Computed values

ZnAl2Se3S (space group R-3m), (12-32) surface by band alignment in G0W0 (on r²SCAN's bands) -> G0W0 ionization potential of the most stable surface 7.23 eV, E_vac − E_CBM (G_0W_0) 4.14 eV